First-principles data

AgSnO(AsO4) (space group C2/c), arsenic on the tin site by HSE06 -> transition level above valence band (+1/-1) 1.98 eV, transition level below conduction band (+1/-1) 0.31 eV
SrAs2Te (space group Cmcm) by r²SCAN+rVV10 -> density 5.03 g/cm³, energy above competing phases 31 meV/atom, cohesive energy 3.63 eV/atom
FeNiZn (space group I4mm) by r2SCAN (remark: metallic, and in good metals electrons carry most of the heat) -> bulk over shear modulus 2.13, longitudinal sound speed 5.51 km/s, transverse sound speed 2.96 km/s, mean sound speed 3.30 km/s, Debye temperature 432 K, minimum lattice thermal conductivity 1.2 W/(m K)
AgNbO3/KTa0.25Sb0.75O3 on SrTiO3(001) by a dielectric-dependent hybrid + SOC (remark: this method failed a lab check: barrier for electrons) -> electron barrier from the first layer into the second -0.038 eV
NbCrMnGa (space group F-43m) by r²SCAN + SOC -> spin magnetisation 0.63 T
Cu2In2SeS3 (space group C2), interstitial Mg by the study of a defect (r²SCAN, against HSE06's band edges) -> defect's formation energy in mid-gap, under the growth that favours it 2.19 eV, interstitial's formation energy in mid-gap, from its element -0.13 eV
NbCo3Ga2 (space group P4/mmm) by r2SCAN -> mean Bader basin volume (Nb) 13.9 Å³, mean Bader basin volume (Co) 12.8 Å³, mean Bader basin volume (Ga) 11.9 Å³
Fr2CdTe2 (space group Ibam) by rev-vdW-DF2 (remark: doubtful: it includes the strain energy of another functional's geometry) -> formation energy -0.85 eV per atom
Rb3O4F (space group I4/mmm) by r2SCAN -> lattice constant a 4.056 Å, lattice constant c 19.69 Å, density 3.481 g/cm³, mean distance to the nearest neighbour 2.043 Å
Cs6GaSb3 (space group P21/m) by r²SCAN+rVV10 -> elastic constant (C46) -0.9 GPa
CaBiO2I (space group I4mm), (100)-oriented surface, 6.0 Å film by r2SCAN -> surface electron affinity 3.36 eV
Ba2Pd4AgSb3 (space group P-4m2) by r2SCAN -> mean Bader charge (Ba) 1.31 e, mean Bader charge (Pd) -0.56 e, mean Bader charge (Ag) -0.07 e, mean Bader charge (Sb) -0.10 e
Sb3Se4 (space group C2/m) by r²SCAN+D4 -> shear modulus 13 GPa, Young's modulus 33 GPa
Y2Pd5Sn2 (space group P4/mmm) by r2SCAN -> bulk modulus 113 GPa
Ba3GaSb (space group C2/m) by r²SCAN+rVV10 -> volume 40.8 Å³ per atom
LiBi4Nb3O14 (space group C2/c) by r²SCAN + SOC -> valence spin splitting 0.00 meV, valence spin splitting coefficient α 0.00 eV Å, conduction spin splitting 0.00 meV, conduction spin splitting coefficient α 0.00 eV Å